In3AlAs4 (P-43m, #215) was studied in PET-OMat-S (machine-learned potential), where its volume of the unit cell equals 223.7 Å³ and its number of formula units Z equals 1. PdB2SiO6 (R-3) was studied in PET-OMat-S (machine-learned potential), where its volume of the unit cell (hexagonal axes) equals 273.0 Å³ and its number of formula units Z equals 3. In3ZnAl2Pt3Ba3 (Cm, #8) was studied in DFT-r2SCAN, where its volume of the unit cell (Z = 2) equals 642.6 Å³. Al2Co4FeSc (I41/amd, #141) was studied in DFT-PBEsol, where its volume of the unit cell (32 atoms) equals 382.4 Å³. Within r2SCAN+rVV10, Re3Se4Te2 (P-3m1, #164) is found to have a volume of the unit cell of 203.9 Å³, a number of atoms in the cell of 9 and a volume per atom of 22.66 Å³. VNbTi2O8 (P1, #1) was studied in DFT-PBEsol, where its volume of the unit cell equals 126.9 Å³ and its number of formula units Z equals 1. AlPGeS (P3m1, #156) was studied in vdW-DF3-opt1, where its volume of the unit cell (Z = 1) equals 87.15 Å³. Within DFT-r2SCAN, Be2Ta3B4 (C2/m, #12) is found to have a volume of the unit cell of 172.3 Å³, a number of atoms in the cell of 18 and a volume per atom of 9.570 Å³. Within DFT-r2SCAN, CuCa2Sr (Cmcm, #63) is found to have a volume of the unit cell (16 atoms) of 567.5 Å³. Within DFT-PBEsol, B2 ZnRh is found to have a volume of the unit cell of 26.27 Å³ and a number of atoms in the cell of 2. Within PET-OMAD-S (machine-learned potential), W2RbO6 (Fd-3m, #227) is found to have a volume of the unit cell of 1102 Å³, a number of atoms in the cell of 72 and a volume per atom of 15.31 Å³. Within OFR2, Pd2Pt2Ba2Sb3 (I-4m2, #119) is found to have a volume of the unit cell of 449.4 Å³, a number of atoms in the cell of 18 and a volume per atom of 24.97 Å³.